Task: estimate the HSE06 result for V<sub>Sn</sub>[0] (next to 2 Ge and 2 Si) in SnGe<sub>2</sub>Si<sub>4</sub> [#44] (28 atoms per supercell, pure elements as reference) (remark: doubtful: it includes the strain energy of another functional's geometry).
Answer: formation energy E<sub>f</sub> 3.05 eV

Task: estimate the r2SCAN+rVV10 result for glassy Ta<sub>0.78</sub>Y<sub>0.22</sub>O<sub>2.28</sub> (remark: a learned potential made the glass).
Answer: volumetric mass density 7.64 g/cc

Q: What does r2SCAN+rVV10 give for As<sub>16</sub>Te<sub>3</sub> [#166]?
A: The unscreened plasma frequency is 1.57 eV, the square root of the mean-square Fermi velocity is 4.79 ×10⁵ m/s, the ρ·λ is 107 ×10⁻¹⁶ Ω m², the minimum plasma frequency is 1.01 eV, the maximum Drude plasma frequency is 1.78 eV and the resistivity × MFP along the best axis is 85.8 ×10⁻¹⁶ Ω m².

Q: What does r2SCAN with spin–orbit coupling give for mobile holes (h⁺) in γ-Zn<sub>3</sub>(PO<sub>4</sub>)<sub>2</sub>?
A: The S at carrier concentration 1e+18 cm⁻³ and T = 900 K is 793 uV/K, the S at carrier concentration 1e+19 cm⁻³ and T = 900 K is 595 uV/K, the S at carrier concentration 1e+20 cm⁻³ and T = 900 K is 397 uV/K and the S at carrier concentration 1e+21 cm⁻³ and T = 900 K is 204 uV/K.